DFT results

Task: estimate the PBE result for B2CaCo2 (I4/mmm).
Answer: net magnetic moment per f.u. 0.00 μB

Q: What does PBE give for Sc5Si4Y (Amm2)?
A: The net magnetic moment per f.u. is 0.00 μB.

Q: What does N12-SX give for AuF6Fe (R-3)?
A: The net magnetic moment per f.u. is 3.00 μB.

Task: estimate the r²SCAN+rVV10 result for Fe4Hf3Ta (P4/mmm) (remark: other calculations of this phase find no net moment).
Answer: net magnetic moment per f.u. 1.23 μB

Task: estimate the mTASK result for Ba2LaO6Ru (R-3) (remark: not the ground state).
Answer: net magnetic moment per f.u. 3.0 μB

Task: estimate the r²SCAN+U result for Co2O6Sr3 (C2/c).
Answer: net magnetic moment per f.u. 0.00 μB

Task: estimate the r2SCAN result for GeMg2N4Si (Pmn2_1).
Answer: net magnetic moment per f.u. 0.00 μB

Q: What does LDA give for LaPdIn2 (Cmcm)?
A: The net magnetic moment per f.u. is 0.00 μB.

Task: estimate the r2SCAN result for LaRhSiO (P4/nmm).
Answer: net magnetic moment per f.u. 0.00 μB

Q: What does r2SCAN give for FGdS (P4/nmm) (remark: other calculations of this phase find no net moment)?
A: The net magnetic moment per f.u. is 7.00 μB.

Q: What does HSE06 give for Fe2SN3 (Pm) (remark: doubtful: it relaxed to a cell whose proportions differ from the given one's by over 8%; another spin order may be lower)?
A: The net magnetic moment per f.u. is 1.52 μB.

Task: estimate the r2SCAN result for HfNaTe2 (R-3m).
Answer: net magnetic moment per f.u. 0.00 μB

Task: estimate the r2SCAN result for Mn3NiO8Sr (R-3m) (remark: another spin order may be lower).
Answer: net magnetic moment per f.u. 11.00 μB

Task: estimate the r²SCAN+rVV10 result for KNbSe2 (P6_3mc).
Answer: net magnetic moment per f.u. 0.00 μB

Task: estimate the r²SCAN+U result for MoO7Si2 (Ima2).
Answer: net magnetic moment per f.u. 0.00 μB

Q: What does r2SCAN give for AgIrSr6 (P-31c)?
A: The net magnetic moment per f.u. is 0.27 μB.